First-principles data

Within PBEsol, MgCdS2 [R3m] is found to have a unit cell volume (hexagonal axes) of 283.7 Å³ and a number of formula units Z of 3.
AgAsSe [#62] was studied in r²SCAN, where its cell volume (Z = 4) equals 307.3 Å³.
Ca₂AuAl₇ [#99] was studied in r²SCAN, where its unit cell volume equals 204.5 Å³ and its number of atoms in the cell equals 10.
CaRhSi₂ [#63] was studied in r²SCAN, where its volume of the conventional unit cell equals 290.4 Å³, its number of formula units Z equals 4 and its volume per atom equals 18.15 Å³.
LaOBiSe₂ [#129] was studied in LDA, where its cell volume equals 238.4 Å³ and its number of atoms in the cell equals 10.
Within r²SCAN, HfNb₂Mo₂ [#63] is found to have a volume of the unit cell of 352.0 Å³, a number of atoms in the cell of 20 and a volume per atom of 17.60 Å³.
Cs₃RbAgI₃ [#166] was studied in r²SCAN+rVV10, where its volume of the unit cell (hexagonal axes) equals 1071 Å³ and its number of atoms in the cell equals 24.
Within r²SCAN+D3(BJ)-ATM, TaNb₄ [#87] is found to have a unit cell volume of 178.5 Å³ and a number of formula units Z of 2.
Within r²SCAN, LiPdCuGe [#216] is found to have a unit cell volume of 210.2 Å³ and a number of atoms in the cell of 16.
Ba₂SrIn₂P₄ [#12] was studied in PBEsol, where its volume of the unit cell equals 488.8 Å³ and its number of atoms in the cell equals 18.
Ga₃AlP₄ [#8] was studied in GFN1-xTB (tight binding), where its unit cell volume equals 355.5 Å³, its number of formula units Z equals 2 and its volume per atom equals 22.22 Å³.
TiCo₆Ge₆ [#191] was studied in PBE, where its unit cell volume (13 atoms) equals 170.7 Å³.
Within r²SCAN, MnFeAs [#216] is found to have a unit cell volume of 177.6 Å³ and a number of atoms in the cell of 12.
Within r²SCAN, NaCo₂(PO₄)₂ [#1] is found to have a volume of the conventional unit cell of 164.5 Å³, a number of atoms in the cell of 13 and a volume per atom of 12.65 Å³.
Within r²SCAN, In4N2PSb [P1] is found to have a cell volume (8 atoms) of 177.9 Å³.
Within PBE, Cs₂MgTiSe₄ [#70] is found to have a unit-cell volume (Z = 8) of 2417 Å³ and a volume per atom of 37.76 Å³.
Within r²SCAN, Ni₅GeAs [#123] is found to have a unit-cell volume of 83.44 Å³ and a number of atoms in the cell of 7.
Sc₂Co₃Al [#166] was studied in PBEsol, where its unit cell volume (hexagonal axes, 18 atoms) equals 246.5 Å³.
CaMgNH [#109] was studied in PBE+D3(BJ), where its unit cell volume (Z = 4) equals 207.9 Å³.
ThRhSn [#62] was studied in r²SCAN, where its volume of the unit cell (Z = 4) equals 273.7 Å³.
ordered In₀.₂₅Ga₀.₇₅N [#31] was studied in HSE06, where its volume of the unit cell equals 196.5 Å³, its number of atoms in the cell equals 16 and its volume per atom equals 12.28 Å³.
Within SOGGA, Mg₂HgZnS₄ [#121] is found to have a unit cell volume of 353.3 Å³ and a number of formula units Z of 2.
Within r²SCAN, Si₂O [#166] is found to have a unit cell volume (hexagonal axes) of 159.4 Å³ and a number of formula units Z of 3.
Within r²SCAN, MgZn2Sb2 [P-3m1] is found to have a cell volume (Z = 1) of 117.2 Å³.
Within PBEsol, Na₃AuO₃ [#136] is found to have a volume of the unit cell (28 atoms) of 399.9 Å³ and a volume per atom of 14.28 Å³.
Within HSE06, BaMnO₃ [#186] is found to have a unit cell volume of 136.3 Å³ and a number of atoms in the cell of 10.
YNiGe [#62] was studied in PBEsol, where its cell volume V equals 205.9 Å³ and its number of atoms in the cell equals 12.
Rb₂PtI₂Br₄ [#139] was studied in r²SCAN+rVV10, where its unit-cell volume (Z = 2) equals 606.1 Å³.
K₃TmNb₂O₈ [#164] was studied in r²SCAN, where its unit cell volume (Z = 1) equals 240.1 Å³.
Within r²SCAN, BiWN₃ [#161] is found to have a unit cell volume (hexagonal axes, 30 atoms) of 396.4 Å³ and a volume per atom of 13.21 Å³.
TaNb3N4 [Pmm2] was studied in PET-OMAD-S (machine-learned potential), where its cell volume V equals 85.40 Å³, its number of atoms in the cell equals 8 and its volume per atom equals 10.68 Å³.
W₂RuCu [#123] was studied in r²SCAN, where its volume of the unit cell equals 56.98 Å³, its number of formula units Z equals 1 and its volume per atom equals 14.24 Å³.